Simulation summary

- KScSSe (R3m): r2SCAN unit cell volume (hexagonal axes) 294.9 Å³, number of atoms in the cell 12
- VOCl (No. 59): rVV10 volume of the unit cell 98.66 Å³, number of formula units Z 2, volume per atom 16.44 Å³
- MnFeCo3Pd3 (No. 99): PET-OMat-S (machine-learned potential) unit cell volume 104.6 Å³, number of atoms in the cell 8
- LaSeF (No. 187): PET-OMAD-S (machine-learned potential) unit-cell volume (Z = 1) 62.68 Å³
- spinel ZnIn2S4: r2SCAN unit cell volume 1205 Å³, number of atoms in the cell 56
- LaAuS2 (No. 14): r2SCAN unit cell volume (16 atoms) 435.2 Å³
- CaInF6 (Fm-3m): r²SCAN+D3(BJ) unit-cell volume 637.6 Å³, number of atoms in the cell 32
- Li6SnGe (No. 123): PBEsol unit cell volume 127.0 Å³, number of atoms in the cell 8
- LuZnSi (No. 119): r2SCAN unit cell volume (Z = 4) 221.9 Å³, volume per atom 18.49 Å³
- Au4AgIn (No. 12): HSE06 volume of the unit cell 217.9 Å³, number of atoms in the cell 12, volume per atom 18.16 Å³
- Na4Mn2O5 (No. 70): r2SCAN unit cell volume (Z = 8) 1038 Å³
- OsRhPtNi (No. 47): r2SCAN volume of the unit cell 53.97 Å³, number of formula units Z 1
- TlGaSe2 (P41212): r²SCAN+rVV10 unit cell volume 1774 Å³, number of formula units Z 16
- NiAg3 (No. 139): MACE-MPA-0 (machine-learned potential) cell volume 129.5 Å³, number of atoms in the cell 8, volume per atom 16.19 Å³
- Ag2CdSnSe3Te (No. 38): PET-OMat-S (machine-learned potential) unit cell volume 977.1 Å³, number of formula units Z 4
- Cs2Ca2Cl3Br3 (Pmm2): PBEsol unit cell volume (10 atoms) 333.0 Å³
- BaSrLuAsO6 (No. 216): mBEEF unit cell volume 528.1 Å³, number of formula units Z 4
- Au5InSb (P4/mmm): WC volume of the unit cell 141.7 Å³, number of formula units Z 1, volume per atom 20.24 Å³
- Bi2In2Se3 (No. 166): r²SCAN+rVV10 cell volume V (hexagonal axes, Z = 3) 589.5 Å³
- orthorhombic CsPbBr3: SCAN cell volume 800.2 Å³, number of atoms in the cell 20, volume per atom 40.01 Å³
- ScBr2Cl (No. 12): PET-OMat-S+D3(BJ) (machine-learned potential) cell volume (16 atoms) 465.9 Å³, volume per atom 29.12 Å³
- SrGeO3 (No. 2): r2SCAN volume of the unit cell (30 atoms) 455.4 Å³
- SmCu2In (No. 225): r2SCAN unit cell volume 296.6 Å³, number of atoms in the cell 16, volume per atom 18.54 Å³
- Ta2WSnS8 (Cm): r²SCAN+D3(BJ) conventional cell volume (24 atoms) 478.7 Å³, volume per atom 19.95 Å³
- TiS2 (No. 62): r²SCAN+rVV10 conventional cell volume (72 atoms) 1386 Å³, volume per atom 19.25 Å³
- RbCaCl3 (No. 127): r2SCAN conventional cell volume (Z = 2) 302.4 Å³
- InGaBSb3 (No. 8): PBEsol cell volume V (12 atoms) 314.4 Å³
- AuIn2GaO5 (No. 164): r2SCAN unit cell volume (18 atoms) 233.1 Å³
- Cs2Ca2AsSb (P4mm): mBEEF conventional cell volume (6 atoms) 248.6 Å³
- CuAlTe2 (Pmn21): MACE-MPA-0 (machine-learned potential) cell volume V 226.4 Å³, number of formula units Z 2
- rock-salt ScP (No. 225): r2SCAN cell volume V (8 atoms) 151.0 Å³
- LiMnI4 (No. 10): r²SCAN+rVV10 cell volume V 191.4 Å³, number of formula units Z 1, volume per atom 31.91 Å³